Ba₂CaLaS₄ (space group No. 10)
functional: r2SCAN+rVV10
number of 5p electrons per barium atom in filled states: 6.0
occupied Ba 5p band center relative to the Fermi level: -14.27 eV
number of 5d electrons per lanthanum atom in filled states: 2.0
number of 4f electrons per lanthanum atom in filled states: 0.2
occupied La 4f band center relative to the Fermi level: -3.50 eV
number of 3p electrons per sulfur atom in filled states: 5.2

Sr2MgRh4Ge3 (space group P-4m2)
functional: DFT (r2SCAN)
average Bader charge of Sr: 1.38 e
average Bader charge of Mg: 1.52 e
average Bader charge of Rh: -1.00 e
average Bader charge of Ge: -0.10 e

Rb₂CuCdF₆ (space group No. 123)
functional: DFT (r2SCAN)
E above hull: 25 meV atom⁻¹
atomisation energy per atom: 3.69 eV/atom
mass density: 4.99 g/cm3

Cd₄SnGeO₈ (space group No. 12), ε_biax = +1.5% in the (010) plane
functional: DFT (r2SCAN)
lowest q = 0 optical phonon frequency ν_opt (minus sign if imaginary): 57.58 1/cm

Zr₅AgSn₃ (space group No. 193)
functional: DFT (r2SCAN)
average volume per atom: 21.8 Å3/atom

Li₂InGaSe₄ (space group No. 121)
functional: SevenNet-l3i5 (machine-learned potential)
lowest q = 0 optical phonon frequency ν_opt (minus sign if imaginary): 61.98 1/cm

Cu2ZnSiSeS3 (space group Cm), at 300 K
functional: DFT (r2SCAN)
grain-interior phonon thermal conductivity parallel to a at 100 nm grain size: 2.9 W/(m·K)
lattice thermal conductivity along the b axis within a single 100 nm grain: 2.7 W/(m·K)
phonon thermal conductivity in the c direction inside one 100 nm grain: 2.5 W/(m·K)

Cu₂InAlS₄ (space group No. 121)
functional: HSE06 + spin-orbit coupling
intrinsic a-axis conductivity per unit relaxation time (σa/τ) at T = 900 K: 0.00013 ×10¹⁸ per Ω m s
undoped electrical conductivity over relaxation time along the c axis at 900 K: 0.00010 ×10¹⁸ per Ω m s

Y6SnAs2S3 (space group C2/m)
functional: DFT (r2SCAN)
N(EF) with SOC: 0.31 per eV per atom

YRhTeO₆ (space group No. 163)
functional: DFT (r2SCAN)
shortest Te–O bond length: 1.94 Å
shortest Rh–O bond length: 2.03 Å
shortest Y–O bond length: 2.29 Å

Ba₂CuWO₆ (space group No. 139)
functional: DFT (r2SCAN)
shortest W–O bond length: 1.91 Å
shortest Cu–O bond length: 1.99 Å
shortest Ba–O bond length: 2.79 Å

Zr8Re (space group C2/m)
functional: DFT (r2SCAN)
mass density: 7.59 g/cm3
formation energy with respect to competing phases: 24 meV atom⁻¹
atomisation energy per atom: 5.92 eV/atom
density of states at the Fermi level: 0.94 per eV per atom

Ba₂NiUO₆ (space group No. 225)
functional: r2SCAN+U
Curie-Weiss temperature θCW: 29 K

InGa₇O₁₂ (space group No. 2), neutral In vacancy, In-rich limit
functional: DFT (r2SCAN)
defect formation energy: 9.26 eV

Na₂AgAs (space group No. 63)
functional: HSE06 + spin-orbit coupling
thermopower S (undoped, a direction, 600 K): -273 μV/K
thermopower S (undoped, a direction, 900 K): -314 μV/K
thermoelectric power of the undoped crystal parallel to the b axis at 600 K: -552 μV/K
thermoelectric power of the undoped crystal parallel to the b axis at 900 K: -361 μV/K
Seebeck tensor component Scc at 600 K without doping: -486 μV/K
Seebeck tensor component Scc at 900 K without doping: -337 μV/K

PbMo3(BO3)4 (space group C2)
functional: r2SCAN+U
electron effective mass for density of states calculations: 9.9 m_e
effective conduction band density of states (300 K): 7.8e+20 cm⁻³
separation between the lowest conduction band and the next one of the same spin: 1.10 eV
valence-band hole effective mass: 11 m_e
density of states effective mass of holes: 11 m_e
valence band effective density of states Nv at 300 K: 9.7e+20 cm⁻³

Zn₂Ge (space group No. 225)
functional: DFT (PBEsol)
remark: without LO-TO splitting
top zone-centre optical mode: 168 1/cm

La₃SiN₄F (space group No. 62)
functional: DFT (r2SCAN)
C11: 233 GPa
C12: 102 GPa
C13: 81.1 GPa
C22: 253 GPa
C23: 113 GPa
C33: 174 GPa

RaB₂C₂ (space group No. 140)
functional: DFT (r2SCAN)
E above hull: 48 meV atom⁻¹
atomisation energy per atom: 6.00 eV/atom
mass density: 6.44 g/cm3
ΔEf with SOC: -0.189 eV/atom

Ti₅TaSn₂ (space group No. 139)
functional: DFT (r2SCAN)
formation enthalpy: -0.25 eV/atom

NbTe4 (space group P4/mcc)
functional: r2SCAN+rVV10
remark: has imaginary modes; without LO-TO splitting
top zone-centre optical mode: 223 1/cm

HfV₂SiC₄ (space group No. 156), lattice fixed to that of HfCr₂SiC₄
functional: r2SCAN+rVV10
electronic density of states near the Fermi level (within about 0.2 eV): 0.517 states/eV per atom

La₂Cl₅At (space group No. 6), neutral Cl vacancy (site 5 of 5), 32-atom host supercell, chemical potentials taken from the elemental phases
functional: DFT (PBEsol)
defect formation energy: 3.93 eV

Li₂Ba₂PSb (space group No. 187)
functional: PET-OMat-S (machine-learned potential)
lowest q = 0 optical phonon frequency ν_opt (minus sign if imaginary): 58.69 1/cm

Ta₃B₂P (space group No. 194)
functional: DFT (r2SCAN)
boron electric field gradient (Vzz): 0.30 ×10²¹ V/m²
B quadrupolar asymmetry parameter ηQ: 0.00
magnitude of CQ(B): 0.294 MHz
position of the highest-frequency peak in the boron NQR spectrum: 0.147 MHz
phosphorus electric field gradient (Vzz): -0.75 ×10²¹ V/m²
P quadrupolar asymmetry parameter ηQ: 0.00

Ir8Pt (space group I4/mmm)
functional: PET-OMat-S (machine-learned potential)
lowest q = 0 optical phonon frequency ν_opt (minus sign if imaginary): 108.5 1/cm

C16H16CuN4O8 (space group P-1)
functional: r2SCAN+rVV10 shifted to the HSE06 gap
calculated offset of the absorption onset above the band gap: 0.01 eV
threshold energy for direct absorption of 10 per micrometer: 5.34 eV
absorption coefficient at 589 nm from direct transitions: 0.00 per μm
ideal PCE at 0.5 μm absorber thickness (direct transitions only): 7.9 %

Ti4WRu3 (space group P4/mmm)
functional: MACE-MPA-0 (machine-learned potential)
lowest q = 0 optical phonon frequency ν_opt (minus sign if imaginary): 69.77 1/cm

cubic GeTe (100) deposited on 6H SiC (101̄0)
functional: r2SCAN+rVV10
W_sep: 2.62 J/m^2
d_min (film–substrate): 2.05 Å
interfacial dipole: 0.0124 eV

Bi3ScO6 (space group P21/c), electrons
functional: HSE06 + spin-orbit coupling
thermopower at 300 K for a doping level of 1e+18 cm⁻³: -433 μV/K
thermopower at 300 K for a doping level of 1e+19 cm⁻³: -240 μV/K
thermopower at 300 K for a doping level of 1e+20 cm⁻³: -85 μV/K
thermopower at 300 K for a doping level of 1e+21 cm⁻³: -73 μV/K

Y2O2(CN2) (space group P63/mmc), at 300 K
functional: DFT (r2SCAN)
lattice thermal conductivity along the a axis: 11 W/(m·K)
κ_lat (b axis): 11 W/(m·K)
LTC along the c-axis: 5.5 W/(m·K)

CePd₂P₂ (space group No. 139)
functional: DFT (r2SCAN)
average Bader charge of Ce: 1.60 e
average Bader charge of Pd: -0.24 e
average Bader charge of P: -0.56 e